{"compound": "Nd1 Ni4 Si4 Sm1", "space_group": "P4/mmm, No. 123", "method": "r²SCAN", "heat of formation [eV per atom]": -0.83}